Simulation summary

CdP2 (I4122)
functional: PET-MAD-S 1.6 (machine-learned potential)
unit cell volume: 271.1 Å³
number of formula units Z: 4

α-AlNaO2
functional: DFT (r2SCAN)
cell volume (hexagonal axes): 112.2 Å³
number of atoms in the cell: 12

Cd5HgSe8Zn2 (P3m1, trigonal)
functional: DFT-PBE
unit cell volume: 454.2 Å³
number of formula units Z: 1

HfSeI (Pmmn)
functional: DFT (r2SCAN)
unit cell volume: 179.5 Å³
number of atoms in the cell: 6

GeS2 (I41/a, tetragonal)
functional: hybrid DFT (HSE06)
volume of the unit cell (60 atoms): 3811 Å³

ordered Ba0.5Ca0.5ZrO3 (Amm2, orthorhombic)
functional: MACE-MPA-0 (machine-learned potential)
cell volume V: 301.8 Å³
number of atoms in the cell: 20
volume per atom: 15.09 Å³

Au2AlGaO4 (R-3m)
functional: GAM
cell volume (hexagonal axes): 298.4 Å³
number of formula units Z: 3

Al2Ru3Ta (P4/mmm, tetragonal)
functional: hybrid DFT (HSE06)
volume of the conventional unit cell: 84.29 Å³
number of atoms in the cell: 6
volume per atom: 14.05 Å³